{"formula": "ordered AlP0.5Sb0.5", "sg": "Pmc21", "xc": "PBEsol", "computed Eg^dir [eV]": 0.753}
{"formula": "Ti4InGeC2", "sg": "P-6m2", "xc": "r²SCAN", "lightness (L*)": 76, "CIELAB a* (+ red, − green)": -2, "b* value": 6, "chroma C*": 7}
{"formula": "LuY3O6", "sg": "C2", "case": "Y-site vacancy, Wyckoff 4c, x = 0.0, y = 0.28, z = 0.25", "xc": "r²SCAN with HSE06 band edges", "unpaired electron count at charge +2": 1, "unpaired electron count at charge +1": 0.00, "unpaired electron count at charge 0": 1, "unpaired electron count at charge -1": 0.00, "unpaired electron count at charge -2": 1, "unpaired electron count at charge -3": 0.00}
{"formula": "Sc2Sn", "sg": "P63/mmc", "xc": "r²SCAN", "lightness (L*)": 76, "CIELAB a* (+ red, − green)": -4, "b* value": 4, "chroma C*": 6}
{"formula": "CaLaSn2", "sg": "Amm2", "case": "119Sn Mössbauer spectrum", "xc": "r²SCAN", "average isomer shift relative to CaSnO3 or SnO2 [mm/s]": 1.98}
{"formula": "Ba2SrCaSb2O", "sg": "Immm", "xc": "r²SCAN+rVV10", "maximum phonon frequency [cm-1]": 396, "highest LO phonon frequency at Γ [cm-1]": 345, "average phonon frequency [cm-1]": 130, "Debye temperature from the mean phonon frequency [K]": 249, "largest gap in the vibrational density of states (VDOS) [cm-1]": 0, "zero-point vibrational energy [meV atom⁻¹]": 24.1}
{"formula": "CaPd5Si2", "sg": "Immm", "xc": "r²SCAN", "unscreened free-electron (Drude) plasma energy [eV]": 4.40, "minimum unscreened ħω_p over polarizations [eV]": 3.32, "lowest bulk plasmon energy [eV]": 14.34, "LSPR quality factor −ε′/ε″ (λ = 633 nm)": 0.34, "solar absorptance αs (opaque) [%]": 38, "visible light transmission (VLT) through a 10 nm film [%]": 27}
{"formula": "V2Al3", "sg": "P4/m", "xc": "r²SCAN", "spectral width of the hyperbolic regime [eV]": 0.00, "mean imaginary dielectric constant ε₂ due to interband transitions at wavelengths of 800 to 2500 nm": 39}
{"formula": "Li6Fe5CoAs6", "sg": "C222", "case": "double counting: fixed, bands: r2scan, kelvin: 600", "xc": "r²SCAN+DMFT at 600 K with a fixed double counting", "magnetic-ion share of the DMFT DOS at the gap edge where that share is smaller (0 if gapless or if a wide band sets the gap) [%]": 0.00}
{"formula": "Mn2SnS6", "sg": "C2/m", "xc": "r²SCAN+rVV10", "mean Mn on-site force constant [N/m]": 195, "mean Sn on-site force constant [N/m]": 192, "mean S on-site force constant [N/m]": 131}
{"formula": "ordered Zn0.75Cd0.25CN2", "sg": "R-3m", "xc": "PET-OMAD-S (machine-learned potential)", "average volume per atom [Å3/atom]": 11.1}
{"formula": "Pb(PF6)Br", "sg": "P1", "xc": "r²SCAN", "Br 4p orbital occupancy per atom": 5.4, "band center ε_4p − E_VBM of occupied Br states [eV]": -0.86, "F 2p orbital occupancy per atom": 5.5, "band center ε_2p − E_VBM of occupied F states [eV]": -4.27}
{"formula": "TlCuCdS2", "sg": "P2/c", "xc": "r²SCAN+rVV10", "computed direct band gap with SOC [eV]": 1.95}
{"formula": "hexagonal Ga2S3", "sg": "P61", "case": "Ga on S's site, site 6a at 0.0 0.35 0.87, in the growth that favours it most", "xc": "r²SCAN with HSE06 band edges", "remark": "further charges may be stable", "defect formation energy ΔHD,q (q = +3, EF = EV) [eV]": -0.90, "defect formation energy ΔHD,q (q = +2, EF = EV) [eV]": 0.03, "defect formation energy ΔHD,q (q = +1, EF = EV) [eV]": 1.12, "defect formation energy ΔHD,q (q = 0, EF = EV) [eV]": 2.76, "defect formation energy ΔHD,q (q = -1, EF = EV) [eV]": 4.06, "defect formation energy ΔHD,q (q = -2, EF = EV) [eV]": 7.04}
{"formula": "Ca2Mg(PO4)2·2H2O", "sg": "P-1", "xc": "r²SCAN", "energy above the convex hull [meV atom⁻¹]": 0.0, "E_coh per atom [eV/atom]": 5.09, "density [g/cm³]": 2.97, "experimental value": "density = 2.99 g/cm³ (collinsite, single crystal, measured specific gravity, may contain some Fe)"}
{"formula": "BaF3", "sg": "P21/m", "xc": "HSE06", "maximum absolute site-projected moment within F spheres [Bohr magnetons]": 0.59}
{"formula": "MgCdZnSe3", "sg": "P1", "xc": "vdW-DF2", "hole effective mass mh* harmonically averaged over directions [m₀]": 0.254, "E_mix (ref. Mg2ZnSe3 and Cd2ZnSe3, both Cc) [meV atom⁻¹]": 1.307}
{"formula": "Pb3CdSn2S6", "sg": "C2/m", "xc": "SevenNet-l3i5 (machine-learned potential)", "lowest optical-branch frequency at the BZ center (negative for an imaginary mode) [cm-1]": 28.49}
{"formula": "SrPdMnGe2", "sg": "I-4m2", "case": "(100) surface plane, 6.4 Å thick", "xc": "PET-OMat-S (machine-learned potential)", "surface energy γ [J/m²]": 1.00}
{"formula": "C6H8Cl2N2Pt", "sg": "P2/c", "xc": "r²SCAN+rVV10", "electron DOS effective mass [m₀]": 2.4, "electron effective density of states (Nc) at 300 K [cm^-3]": 9.4e+19, "energy separation between the two lowest conduction bands [eV]": 0.34, "hole effective mass mh* [m₀]": 0.69, "hole DOS mass mdh [m₀]": 3.4, "effective density of states in the valence band at 300 K [cm^-3]": 1.6e+20}
{"formula": "PbBe15Se8S8", "sg": "Fmm2", "xc": "a fit to the RPA's screening (on r²SCAN's bands)", "range-separation parameter of the model dielectric function [Å⁻¹]": 1.27}
{"formula": "La7Zn3N2", "sg": "Cmmm", "xc": "r²SCAN", "N 2p orbital occupancy per atom": 3.9, "EF-referenced center of mass of the occupied N 2p partial DOS [eV]": -3.16}
{"formula": "LiNbO3-type zinc metagermanate", "sg": "R3c", "xc": "HSE06", "hole effective mass mh* harmonically averaged over directions [m₀]": 2.761}
{"formula": "RaAuO2", "sg": "C2/m", "xc": "r²SCAN", "m*h (18° off [101]) [m₀]": 0.78, "b-axis hole effective mass [m₀]": 1.2, "m*h (15° off [10−1]) [m₀]": 1.9}
{"formula": "WCo7", "sg": "Fm-3m", "case": "under biaxial strain of -1% in the (001) plane", "xc": "LDA", "average volume per atom [Å3/atom]": 10.4}
{"formula": "NaSrScF6", "sg": "P312", "xc": "HSE06", "remark": "doubtful: two programs disagree under PBEsol", "computed bandgap [eV]": 9.28}
{"formula": "Al(100) on a Ba4Ta2O9(10-12) substrate, lattice match 2", "xc": "r²SCAN+rVV10", "remark": "this method failed a lab check: work of separation", "work of separation per unit area [J/m²]": 0.997}
{"formula": "Sc3Se2", "sg": "R-3m", "xc": "r²SCAN", "mean Sc Bader volume [Å^3]": 17.4, "mean Se Bader volume [Å^3]": 28.5}
{"formula": "CoAuCuBi3", "sg": "P-3m1", "case": "under biaxial strain of -2.4% in the (11-20) plane", "xc": "r²SCAN", "density of states within about 0.4 eV of the Fermi energy [states/eV per atom]": 0.594, "strain energy per atom [meV atom⁻¹]": 9.674, "direction-averaged in-plane stress σip (positive for tension) [GPa]": -3.014}
{"formula": "beta-Ga2O3", "sg": "C2/m", "case": "Al on Ga's site next to N on O's site", "xc": "HSE06", "remark": "Al_Ga–N_O(+5) may not be converged; the host may rearrange around Al_Ga–N_O(+5)", "association energy (Al_Ga⁰ + N_O⁴⁺ + h⁺ ⇌ (Al_Ga-N_O)⁵⁺, energy released on pairing) [eV]": 0.23}
{"formula": "ordered V2In0.5Al0.5", "sg": "P4/mmm", "xc": "r²SCAN", "wavelength of the reflectance dip [nm]": 690, "reflectivity at the dip wavelength [%]": 50}
{"formula": "I4/mcm Ir3Si(001) on P63/mmc C(0001)", "xc": "r²SCAN+rVV10", "work of separation per unit area [J/m²]": 0.58, "shortest interfacial contact distance [angstrom]": 3.32, "work function difference (Ir3Si minus C) [eV]": 1.12}